First-principles data

formula & space group & functional & remark & result \\
\hline
Cd2 Hg1 Mg1 Se4 & Cm & DFT-PBEsol & - & unit cell volume 444.8 Å³; number of formula units Z 2 \\
ZrNi2Al5 & I4/mmm & EAM (force field) & doubtful: it relaxed to a cell whose proportions differ from the given one's by over 8% & unit cell volume (16 atoms) 255.3 Å³; volume per atom 15.96 Å³ \\
Ag1 O1 & R3m & MACE-MPA-0 (machine-learned potential) & - & volume of the conventional unit cell (hexagonal axes) 99.83 Å³; number of formula units Z 3 \\
SrBe3O4 & R3 & DFT (r2SCAN) & - & unit-cell volume (hexagonal axes) 246.2 Å³; number of formula units Z 3; volume per atom 10.26 Å³ \\
Al9 Gd4 In6 Zr1 & R$\bar{3}$m & PBE+U & - & unit cell volume (hexagonal axes, Z = 3) 1297 Å³; volume per atom 21.62 Å³ \\
Ba3 Bi1 Na3 Sb2 & P$\bar{6}$2m & DFT (r2SCAN) & - & unit cell volume (Z = 1) 324.1 Å³; volume per atom 36.02 Å³ \\
CuTe2Br & P21/c & r2SCAN+rVV10 & - & cell volume (Z = 4) 461.3 Å³ \\
As1 Bi1 Mg2 O6 & R3 & HSEsol & - & cell volume (hexagonal axes) 332.7 Å³; number of formula units Z 3 \\
ordered Mg$_{0.2}$Cd$_{0.4}$Hg$_{0.4}$Te & I$\bar{4}$m2 & PET-MAD-S 1.6 (machine-learned potential) & - & volume of the conventional unit cell (20 atoms) 700.4 Å³ \\
Si4 Ta1 W1 & Cmmm & DFT-PBEsol & - & unit-cell volume 166.9 Å³; number of formula units Z 2 \\
B1 Fe2 Si1 Y1 & I4mm & PET-OMat-S (machine-learned potential) & - & volume of the conventional unit cell 132.5 Å³; number of atoms in the cell 10; volume per atom 13.25 Å³ \\
Br6 Li2 Mo1 & R$\bar{3}$ & r2SCAN+rVV10 & - & volume of the conventional unit cell (hexagonal axes, Z = 3) 678.0 Å³; volume per atom 25.11 Å³ \\
MgCdZnHgTe4 & Pmm2 & PET-MAD-S 1.6 (machine-learned potential) & - & unit cell volume 265.0 Å³; number of atoms in the cell 8; volume per atom 33.12 Å³ \\
ordered PbS$_{0.25}$Se$_{0.5}$Te$_{0.25}$ & Pmm2 & GFN1-xTB (tight binding) & doubtful: it relaxed to a cell whose proportions differ from the given one's by over 8% & unit-cell volume (8 atoms) 218.7 Å³ \\
ZrMoN2 & R-3m & DFT-PBE & - & volume of the conventional unit cell (hexagonal axes, Z = 3) 134.5 Å³ \\
Ag3 Al1 & C2/c & DFT (r2SCAN) & - & unit cell volume 267.4 Å³; number of atoms in the cell 16 \\
Ag1 Ca2 N1 & P2$_{1}$/m & DFT (r2SCAN) & - & conventional cell volume (Z = 4) 322.6 Å³ \\
Co4 Ge1 Si1 & Pmc2$_{1}$ & DFT-PBEsol & - & unit cell volume 128.0 Å³; number of formula units Z 2 \\
Ba1 Cu2 La1 Zn2 & P$\bar{3}$m1 & r2SCAN+SOC & - & volume of the unit cell 143.5 Å³; number of formula units Z 1 \\
Au2 Cu1 Ga3 Sn3 Zr3 & P$\bar{1}$ & MACE-MPA-0 (machine-learned potential) & - & volume of the conventional unit cell (Z = 1) 230.5 Å³ \\
Ca3 N1 Sb2 Sc1 & Immm & MACE-MPA-0 (machine-learned potential) & - & unit cell volume 343.7 Å³; number of formula units Z 2 \\
Be1 F4 K2 & Fd$\bar{3}$m & DFT (r2SCAN) & - & unit cell volume 813.7 Å³; number of atoms in the cell 56; volume per atom 14.53 Å³ \\
Pd5 V4 & I4/mmm & MEAM (force field) & - & volume of the unit cell 259.9 Å³; number of formula units Z 2 \\
CsPbI2Br & Cmc21 & DFT (r2SCAN) & - & volume of the unit cell (Z = 4) 879.4 Å³; volume per atom 43.97 Å³ \\